Crystal	Space group	Case	Method	Remark	Result
quartz (SiO2)	P3221	zirconium-boron pair (Zr_Si–B_Si)	r2SCAN	-	association energy (energy cost of separating the pair) for B_Si× + Zr_Si× ⇌ (B_Si-Zr_Si)× 0.47 eV; association energy (energy cost of separating the pair) for B_Si′ + Zr_Si× ⇌ (B_Si-Zr_Si)′ 0.32 eV
tetragonal MnOF	P41212	-	r²SCAN+U	-	O quadrupolar coupling magnitude 6.99 MHz; max. NQR freq. (O) 2.09 MHz; electric field gradient V_zz at F 8.58 ×10²¹ V/m²; asymmetry parameter of the electric field gradient at F 0.90
CuMg2InS4	I-42m	Sn on In's site	r²SCAN with HSE06 band edges	-	charge-state transition level (+1/0) referenced to the VBM 1.65 eV; charge-state transition level (+1/0) under the CBM 0.75 eV; charge-state transition level (0/-1) referenced to the VBM 2.05 eV; charge-state transition level (0/-1) under the CBM 0.35 eV
tetragonal CuPt3Sc2Si4	P-4m2	-	r2SCAN	-	formation energy per atom -0.92 eV atom⁻¹
non-crystalline Se-S-Ge (32 at.% S and 5 at.% Ge, balance Se)	-	-	r²SCAN+rVV10	a learned potential made the glass	mass density ρ_m 3.55 g/cm3
Bi4O7	P-1	-	r2SCAN	-	electron effective mass m* 1.20 mₑ
hexagonal GdO3H3	-	-	HSE06	-	ion-clamped dielectric constant 3.08; n 1.75; linear birefringence 0.053; normal-incidence reflectance below the band gap 0.075; electronic polarizability 6.13 Å³ per formula unit
triclinic Sn2OS3	P-1	-	r²SCAN+rVV10	-	crystallographic density D_x 4.63 g/cm3; ΔE vs. competing phases 115 meV atom⁻¹; cohesive energy 3.93 eV atom⁻¹